DFT results

formula & space group & theory & result \\
\hline
Y$_{3}$MgPd$_{2}$CuAl$_{2}$ & No. 38 & DFT (r2SCAN) & plasma frequency 4.05 eV; rms Fermi velocity 4.59 ×10⁵ m/s; resistivity times mean free path 14.7 ×10⁻¹⁶ Ω m²; lowest plasma frequency 3.15 eV; highest plasma frequency 5.32 eV; resistivity times mean free path along best axis 9.10 ×10⁻¹⁶ Ω m² \\
CoMn2S4 & Fd-3m & DFT (r2SCAN) & plasma frequency 2.14 eV; rms Fermi velocity 3.12 ×10⁵ m/s; resistivity times mean free path 35.9 ×10⁻¹⁶ Ω m²; spin polarisation of current 100 % \\
Y$_{4}$GaSeS$_{2}$ & No. 10 & DFT (r2SCAN) & plasma frequency 3.60 eV; rms Fermi velocity 5.51 ×10⁵ m/s; resistivity times mean free path 22.5 ×10⁻¹⁶ Ω m²; lowest plasma frequency 3.27 eV; highest plasma frequency 3.99 eV; resistivity times mean free path along best axis 20.8 ×10⁻¹⁶ Ω m² \\
NbPd$_{6}$Ag$_{5}$ & No. 65 & DFT (r2SCAN) & plasma frequency 4.05 eV; rms Fermi velocity 5.80 ×10⁵ m/s; resistivity times mean free path 19.1 ×10⁻¹⁶ Ω m²; lowest plasma frequency 3.40 eV; highest plasma frequency 4.51 eV; resistivity times mean free path along best axis 16.3 ×10⁻¹⁶ Ω m² \\
Y$_{2}$ZnGa$_{3}$ & No. 44 & DFT (r2SCAN) & plasma frequency 4.58 eV; rms Fermi velocity 5.69 ×10⁵ m/s; resistivity times mean free path 14.3 ×10⁻¹⁶ Ω m²; lowest plasma frequency 4.38 eV; highest plasma frequency 4.75 eV; resistivity times mean free path along best axis 12.4 ×10⁻¹⁶ Ω m² \\
Mg11Au4In9 & Cmmm & DFT (r2SCAN) & plasma frequency 5.91 eV; rms Fermi velocity 9.04 ×10⁵ m/s; resistivity times mean free path 13.6 ×10⁻¹⁶ Ω m²; lowest plasma frequency 5.14 eV; highest plasma frequency 7.13 eV; resistivity times mean free path along best axis 10.3 ×10⁻¹⁶ Ω m² \\
Y$_{3}$Ir$_{8}$B$_{6}$ & No. 69 & DFT (r2SCAN) & plasma frequency 2.55 eV; rms Fermi velocity 4.69 ×10⁵ m/s; resistivity times mean free path 37.2 ×10⁻¹⁶ Ω m²; lowest plasma frequency 1.49 eV; highest plasma frequency 3.32 eV; resistivity times mean free path along best axis 21.6 ×10⁻¹⁶ Ω m² \\
Ir$_{5}$In$_{7}$ & No. 107 & DFT (r2SCAN) & plasma frequency 2.99 eV; rms Fermi velocity 3.36 ×10⁵ m/s; resistivity times mean free path 19.6 ×10⁻¹⁶ Ω m²; lowest plasma frequency 1.90 eV; highest plasma frequency 3.40 eV; resistivity times mean free path along best axis 15.6 ×10⁻¹⁶ Ω m² \\